At the LAK level, NiRu3Zr2Si2Ge (Amm2) (remark: doubtful: it includes the strain energy of another functional's geometry) shows a mixing enthalpy with respect to Amm2 Zr2Ru3NiSi3 and Amm2 Zr2Ru3NiGe3 of 23.75 meV/atom.